Simulation summary

Formula; Symmetry; Method; Remark; Magnetic moment [μB per formula unit]
TiMn₃O₆; R3, rhombohedral; PBE; other calculations of this phase find no net moment; 3.0
HfMnCo; Imma; optB88-vdW; not the ground state; 1.05
HgC₈F₁₅; P-1, triclinic; rev-vdW-DF2; -; 0.00
NiPd₂Fe; P4/mmm, tetragonal; optB88-vdW+SOC; -; 4.46
MgPt₅As; P4/mmm, tetragonal; r2SCAN; -; 0.00
Pb₃ZrRu₂O₉; Cmmm, orthorhombic; HSE06; another spin order may be lower; 4.00
epsilon-Ti₂N; -; r²SCAN+rVV10; -; 0.00
TiS; P-6m2, hexagonal; r²SCAN+rVV10; -; 0.00
Tl3AgMn2Br9; P-3m1; r²SCAN+U+rVV10; -; 9.0
Tl2Ag2HgZn3As4Se12; C2; r²SCANh; -; 0.00
CdCo₃O₄; R-3m, rhombohedral; PBEsol+SOC; not the ground state; 8.71
CoNi₂Cu; P2/m, monoclinic; PBEsol; another spin order may be lower; 2.83
Bi₂RuFeO₆; Pmm2, orthorhombic; r2SCAN; "doubtful; another spin order may be lower"; 3.10
BaZnAs₂; Pnma, orthorhombic; r²SCAN+rVV10; -; 0.00
Cu₂MnSnSe₂S₂; C2, monoclinic; r2SCAN; -; 0.00
Sb₄SiSe₇; P-3m1, trigonal; HSE06+D3; -; 0.00
RbBi3O5; P21/c; r2SCAN; -; 0.00
CdIn₂Se₄; P-3m1, trigonal; HSE06+D3; -; 0.00
L12 FePd₃; -; revPBE+D3; -; 4.3
Li3FeN2; Ibam; LDA; -; 0.00
NaGaSi₂; I-42d, tetragonal; PBE; -; 0.00
SrBiFeMnO₆; R3, rhombohedral; LDA; -; 7.94
U2CN; I41/amd; PBE; -; 0.00
Ti3TaC2N2; R-3m; r2SCAN; -; 0.00
SrZn₂MnF₈; I-4, tetragonal; r²SCAN+U; -; 5.00
LaTiN₂; Pmmn, orthorhombic; r2SCAN; -; 0.00
Lu₁₂Ta₃MoO₂₈; P1, triclinic; r2SCAN; the magnetic order is undecided; 1.00
Cs₂O; P6₃/mmc, hexagonal; HSE06+D3; -; 0.00
CoPtNi₂; I-4m2, tetragonal; rev-vdW-DF2; -; 3.34
MoMn₂Al₂Si₄; C222, orthorhombic; r2SCAN; -; 0.00
HfIr₂; Cmmm, orthorhombic; r2SCAN; -; 0.00
Cu4CoSn2S7; C2; MS1; not the ground state; 3.00